DFT results

- BaAg2MgV2O8 [P-3]: r2SCAN number of 4d electrons per silver atom in filled states 9.9, occupied Ag 4d band center relative to the valence band maximum -1.45 eV, number of 5p electrons per barium atom in filled states 5.9, occupied Ba 5p band center relative to the valence band maximum -11.13 eV, number of 3d electrons per vanadium atom in filled states 3.0, occupied V 3d band center relative to the valence band maximum -3.77 eV